Simulation summary

| compound | symmetry | theory | effective mass of holes in the c direction [m0] | hole effective mass along b [m0] | a-axis hole mass mh,a [m0] |
|---|---|---|---|---|---|
| Sr3Al2As4 | Pnnm | r2SCAN+rVV10 | 0.20 | 0.85 | 6.9 |